crystal, symmetry, functional, result
Br2 Nb1 S2, "C2/m, no. 12", MACE-MPA-0+D3(BJ) (machine-learned potential), cell volume V 469.8 Å³; number of atoms in the cell 20
LiNbO3-type lithium tantalate, -, LDA, "cell volume V (hexagonal axes, 30 atoms) 305.5 Å³"